{"compound": "Nb2MnTe4", "space_group": "No. 12", "method": "r2SCAN meta-GGA", "elastic constant C44 [GPa]": 44.2, "elastic constant C55 [GPa]": 24.6, "elastic constant C66 [GPa]": 19.6, "elastic constant C15 [GPa]": -11.0, "elastic constant C25 [GPa]": 9.6, "elastic constant C35 [GPa]": -3.8}
{"compound": "Pt2Co", "space_group": "No. 62", "method": "r2SCAN meta-GGA", "elastic constant C11 [GPa]": 381, "elastic constant C12 [GPa]": 196, "elastic constant C13 [GPa]": 144, "elastic constant C22 [GPa]": 333, "elastic constant C23 [GPa]": 208, "elastic constant C33 [GPa]": 368}
{"compound": "Ti2MnO5", "space_group": "No. 15", "method": "r2SCAN+U", "elastic constant C46 [GPa]": 10.8}
{"compound": "Hf4Al2CN", "space_group": "P-3m1", "method": "r2SCAN meta-GGA", "elastic constant C11 [GPa]": 303, "elastic constant C12 [GPa]": 64.9, "elastic constant C13 [GPa]": 97.2, "elastic constant C33 [GPa]": 266, "elastic constant C44 [GPa]": 124, "elastic constant C14 [GPa]": 0.1}
{"compound": "Pt4PrB", "space_group": "No. 191", "method": "r2SCAN meta-GGA", "elastic constant C11 [GPa]": 305, "elastic constant C12 [GPa]": 141, "elastic constant C13 [GPa]": 135, "elastic constant C33 [GPa]": 331, "elastic constant C44 [GPa]": 53.0}
{"compound": "Y2Ag2In3", "space_group": "C2/m", "method": "r2SCAN meta-GGA", "elastic constant C44 [GPa]": 52.3, "elastic constant C55 [GPa]": 37.4, "elastic constant C66 [GPa]": 38.6, "elastic constant C15 [GPa]": 2.9, "elastic constant C25 [GPa]": -0.9, "elastic constant C35 [GPa]": 3.4}
{"compound": "Zr3Sc13", "space_group": "No. 38", "method": "r2SCAN meta-GGA", "elastic constant C44 [GPa]": 38.5, "elastic constant C55 [GPa]": 37.2, "elastic constant C66 [GPa]": 38.5}
{"compound": "Ba3ZrV2O9", "space_group": "C2", "method": "r2SCAN+U", "elastic constant C44 [GPa]": 74.5, "elastic constant C55 [GPa]": 93.6, "elastic constant C66 [GPa]": 87.6, "elastic constant C15 [GPa]": 1.1, "elastic constant C25 [GPa]": -14.8, "elastic constant C35 [GPa]": -7.1}
{"compound": "CuSrBaO3", "space_group": "No. 44", "method": "r2SCAN meta-GGA", "elastic constant C11 [GPa]": 148, "elastic constant C12 [GPa]": 58.0, "elastic constant C13 [GPa]": 60.6, "elastic constant C22 [GPa]": 173, "elastic constant C23 [GPa]": 73.6, "elastic constant C33 [GPa]": 183}
{"compound": "Al10Fe2Y", "space_group": "No. 63", "method": "r2SCAN meta-GGA", "elastic constant C44 [GPa]": 79.3, "elastic constant C55 [GPa]": 76.5, "elastic constant C66 [GPa]": 58.4}
{"compound": "KSnSO4F", "space_group": "No. 2", "method": "r2SCAN meta-GGA", "elastic constant C45 [GPa]": 0.7, "elastic constant C46 [GPa]": -3.6, "elastic constant C56 [GPa]": 2.4}
{"compound": "BaSnP2Se8", "space_group": "P-3", "method": "r2SCAN+rVV10", "elastic constant C11 [GPa]": 72.4, "elastic constant C12 [GPa]": 19.6, "elastic constant C13 [GPa]": 15.7, "elastic constant C33 [GPa]": 61.3, "elastic constant C44 [GPa]": 19.5, "elastic constant C14 [GPa]": 2.9}
{"compound": "SnPd2Li", "space_group": "No. 225", "method": "r2SCAN meta-GGA", "elastic constant C11 [GPa]": 131, "elastic constant C12 [GPa]": 115, "elastic constant C44 [GPa]": 58.5}
{"compound": "AuSm3O6", "space_group": "No. 2", "method": "r2SCAN meta-GGA", "elastic constant C11 [GPa]": 228, "elastic constant C12 [GPa]": 108, "elastic constant C13 [GPa]": 120, "elastic constant C22 [GPa]": 312, "elastic constant C23 [GPa]": 84.1, "elastic constant C33 [GPa]": 172}
{"compound": "Bi4As3S", "space_group": "No. 6", "method": "r2SCAN+rVV10", "elastic constant C46 [GPa]": 15.0}
{"compound": "AgY4Te2Se", "space_group": "No. 10", "method": "r2SCAN+rVV10", "elastic constant C46 [GPa]": 20.9}